Within r2SCAN with HSE06 band edges, the Ag_{i} defect in silver hafnium fluoride (Ag2HfF6) (P-62m, #189) is found to have a full width at half maximum of the emission band at 300 K for hole capture at charge -1 of 0.52 eV.